Calculated properties

Crystal  Symmetry  Functional  Result
CrAs  P63/mmc  DFT (PBE)  unit cell volume 65.12 Å³; number of formula units Z 2
CdSeO3  Pnma  DFT (r2SCAN)  conventional cell volume (Z = 4) 272.6 Å³
Sr3Ni2O6  R-3c  DFT (r2SCAN)  unit cell volume (hexagonal axes, 66 atoms) 836.9 Å³
LuZr₄TiGe₄  #83  SevenNet-l3i5 (machine-learned potential)  volume of the unit cell 197.2 Å³; number of formula units Z 1
ScGe₂NbO₈  #119  PET-OMat-S (machine-learned potential)  volume of the conventional unit cell (Z = 2) 278.8 Å³
Sc₃VC₂P₂  #164  DFT (PBEsol)  conventional cell volume (Z = 2) 221.6 Å³
laitakarite (Bi₄Se₃)  -  GFN1-xTB (tight binding)  unit cell volume (hexagonal axes) 576.6 Å³; number of atoms in the cell 21
Ru₃Al₄  #166  DFT (PBEsol)  volume of the unit cell (hexagonal axes) 307.2 Å³; number of atoms in the cell 21